Calculated properties

According to PBE, LuAuPF in R3m, No. 160 has a cell volume (hexagonal axes, 12 atoms) of 205.8 Å³.